{"formula": "Al2CS", "sg": "P-4m2, No. 115", "xc": "DFT-LDA", "frequency of the lowest Γ-point optical mode (negative values denote imaginary frequencies) [cm^-1]": 220.5}
{"formula": "PbZrO3", "sg": "P21/m, No. 11", "case": "at 12 GPa", "xc": "GGA-PBEsol", "frequency of the lowest Γ-point optical mode (negative values denote imaginary frequencies) [cm^-1]": 61.46, "ε_∞ (isotropic average)": 6.777, "direction-averaged n(0)": 2.603, "measured": "PbZrO3 (Pbam) at ambient pressure: electronic permittivity = 4.8, refractive index = 2.16 (at 589 nm, least principal value)"}
{"formula": "TiTa2W", "sg": "P4/mmm", "xc": "SevenNet-l3i5 (machine-learned potential)", "frequency of the lowest Γ-point optical mode (negative values denote imaginary frequencies) [cm^-1]": 88.25}
{"formula": "Hg3CdSe2Te2", "sg": "R3m, No. 160", "case": "on the lattice of Hg3ZnSe2Te2", "xc": "GGA-PBEsol", "frequency of the lowest Γ-point optical mode (negative values denote imaginary frequencies) [cm^-1]": 13.53}
{"formula": "Cd4HgSe5", "sg": "R3m, No. 160", "case": "at 2 GPa", "xc": "r²SCAN", "frequency of the lowest Γ-point optical mode (negative values denote imaginary frequencies) [cm^-1]": 16.72}
{"formula": "CsNa2RhCl6", "sg": "R-3, No. 148", "xc": "MACE-MPA-0 (machine-learned potential)", "frequency of the lowest Γ-point optical mode (negative values denote imaginary frequencies) [cm^-1]": 35.09}
{"formula": "GaAl4PSb4", "sg": "R3m, No. 160", "case": "+2% biaxial strain in the (0001) plane", "xc": "GGA-PBEsol", "frequency of the lowest Γ-point optical mode (negative values denote imaginary frequencies) [cm^-1]": 36.37}
{"formula": "Cd2Al2Se3Te2", "sg": "P-3m1, No. 164", "xc": "HSE06+D3", "frequency of the lowest Γ-point optical mode (negative values denote imaginary frequencies) [cm^-1]": 26.29}
{"formula": "Ga4AlBN6", "sg": "R3, No. 146", "case": "-2% uniaxial strain along [0001]", "xc": "GGA-PBEsol", "frequency of the lowest Γ-point optical mode (negative values denote imaginary frequencies) [cm^-1]": 161.1, "ε_∞ (isotropic average)": 5.547, "direction-averaged n(0)": 2.355, "double refraction (n_e − n_o)": 0.041}
{"formula": "CrB2", "sg": "R-3m", "xc": "MACE-MPA-0 (machine-learned potential)", "frequency of the lowest Γ-point optical mode (negative values denote imaginary frequencies) [cm^-1]": 246.9}
{"formula": "RuNi7Ge4", "sg": "P-3m1, No. 164", "xc": "SevenNet-0 (machine-learned potential)", "frequency of the lowest Γ-point optical mode (negative values denote imaginary frequencies) [cm^-1]": 37.76}
{"formula": "Sc2InN3", "sg": "Cmcm, No. 63", "xc": "GGA-PBEsol", "frequency of the lowest Γ-point optical mode (negative values denote imaginary frequencies) [cm^-1]": 119.4, "lattice thermal conductivity (κ_xx + κ_yy + κ_zz)/3 at 300 K [W m⁻¹ K⁻¹]": 13.01, "mean phonon thermal conductivity κ_ph at 300 K, excluding phonon-isotope scattering [W m⁻¹ K⁻¹]": 13.02}
{"formula": "GaMoO4F", "sg": "P4/nmm", "case": "at 12 GPa", "xc": "r²SCAN", "frequency of the lowest Γ-point optical mode (negative values denote imaginary frequencies) [cm^-1]": -158.8}
{"formula": "Mg4ZnCdS6", "sg": "C2/m, No. 12", "xc": "MACE-MPA-0 (machine-learned potential)", "frequency of the lowest Γ-point optical mode (negative values denote imaginary frequencies) [cm^-1]": 43.96}
{"formula": "CdZn3Se3Te", "sg": "R3m, No. 160", "xc": "DFT-LDA", "frequency of the lowest Γ-point optical mode (negative values denote imaginary frequencies) [cm^-1]": 54.19}
{"formula": "ZrTiNi2Ge4", "sg": "P4mm, No. 99", "case": "at 10 GPa", "xc": "PET-OMat-S (machine-learned potential)", "frequency of the lowest Γ-point optical mode (negative values denote imaginary frequencies) [cm^-1]": 106.5}
{"formula": "MgNiCuZn", "sg": "F-43m", "case": "at 5 GPa", "xc": "DFT-LDA", "frequency of the lowest Γ-point optical mode (negative values denote imaginary frequencies) [cm^-1]": 170.3}
{"formula": "Hf2Ru", "sg": "P4/mmm, No. 123", "case": "on the lattice of Ta2Ru", "xc": "r²SCAN", "frequency of the lowest Γ-point optical mode (negative values denote imaginary frequencies) [cm^-1]": 73.98}
{"formula": "Ti6O", "sg": "P-31m", "case": "-2% uniaxial strain along [11-20]", "xc": "r²SCAN", "frequency of the lowest Γ-point optical mode (negative values denote imaginary frequencies) [cm^-1]": 152.0}
{"formula": "Ag3Cu", "sg": "I4/mmm, No. 139", "xc": "HSE", "frequency of the lowest Γ-point optical mode (negative values denote imaginary frequencies) [cm^-1]": 97.60}
{"formula": "SrAg3", "sg": "Pmmn, No. 59", "xc": "MACE-MPA-0 (machine-learned potential)", "frequency of the lowest Γ-point optical mode (negative values denote imaginary frequencies) [cm^-1]": 55.82}
{"formula": "SrAg2O2", "sg": "I41/amd, No. 141", "xc": "r²SCAN", "remark": "doubtful: two programs disagree under PBEsol", "frequency of the lowest Γ-point optical mode (negative values denote imaginary frequencies) [cm^-1]": 33.20}
{"formula": "Sr3Sc2Cu2O5Se2", "sg": "I4/mmm", "xc": "r²SCAN", "frequency of the lowest Γ-point optical mode (negative values denote imaginary frequencies) [cm^-1]": 19.46, "ε_∞ (isotropic average)": 5.386, "direction-averaged n(0)": 2.321, "double refraction (n_e − n_o)": -0.126}
{"formula": "chalcopyrite AgAlSe2", "case": "+2% uniaxial strain along [001], other dimensions held", "xc": "r²SCAN", "frequency of the lowest Γ-point optical mode (negative values denote imaginary frequencies) [cm^-1]": 31.22, "ε_∞ (isotropic average)": 6.087, "direction-averaged n(0)": 2.467, "measured": "unstrained AgAlSe2 (chalcopyrite, I-42d): refractive index = 2.47"}
{"formula": "In2Ga2AlN5", "sg": "I-4m2", "xc": "PET-OMat-S (machine-learned potential)", "frequency of the lowest Γ-point optical mode (negative values denote imaginary frequencies) [cm^-1]": 89.79, "lattice thermal conductivity (κ_xx + κ_yy + κ_zz)/3 at 300 K [W m⁻¹ K⁻¹]": 71.74, "in-plane (⊥ c) lattice thermal conductivity at 300 K [W m⁻¹ K⁻¹]": 86.80, "mean phonon thermal conductivity κ_ph at 300 K, excluding phonon-isotope scattering [W m⁻¹ K⁻¹]": 75.56}
{"formula": "Sr2BiSbO6", "sg": "R-3, No. 148", "case": "at 4 GPa", "xc": "r²SCAN", "frequency of the lowest Γ-point optical mode (negative values denote imaginary frequencies) [cm^-1]": 66.29, "ε_∞ (isotropic average)": 4.566, "direction-averaged n(0)": 2.137, "double refraction (n_e − n_o)": -0.084}
{"formula": "RbAsH2", "sg": "Imm2", "xc": "GGA-PBEsol", "frequency of the lowest Γ-point optical mode (negative values denote imaginary frequencies) [cm^-1]": 65.45, "ε_∞ (isotropic average)": 3.644, "direction-averaged n(0)": 1.909}
{"formula": "InAl3Sb4", "sg": "P3m1, No. 156", "case": "+2% biaxial strain in the (11-20) plane", "xc": "GGA-PBEsol", "frequency of the lowest Γ-point optical mode (negative values denote imaginary frequencies) [cm^-1]": 32.38}
{"formula": "Ta2S5", "sg": "C2/c", "xc": "r2SCAN+D3(BJ)-ATM", "frequency of the lowest Γ-point optical mode (negative values denote imaginary frequencies) [cm^-1]": 47.50}
{"formula": "VCoGe", "sg": "F-43m, No. 216", "xc": "PET-OMat-S (machine-learned potential)", "frequency of the lowest Γ-point optical mode (negative values denote imaginary frequencies) [cm^-1]": 245.2, "lattice thermal conductivity (κ_xx + κ_yy + κ_zz)/3 at 300 K [W m⁻¹ K⁻¹]": 22.40, "mean phonon thermal conductivity κ_ph at 300 K, excluding phonon-isotope scattering [W m⁻¹ K⁻¹]": 23.49}
{"formula": "chalcopyrite AgGaS2", "sg": "I-42d, No. 122", "case": "+1.5% uniaxial strain along [001], other dimensions held", "xc": "HSE", "frequency of the lowest Γ-point optical mode (negative values denote imaginary frequencies) [cm^-1]": 42.28}
{"formula": "Zn7S3Te4", "sg": "Imm2, No. 44", "case": "+3% shear strain between [001] and [100]", "xc": "HSE", "frequency of the lowest Γ-point optical mode (negative values denote imaginary frequencies) [cm^-1]": 37.86}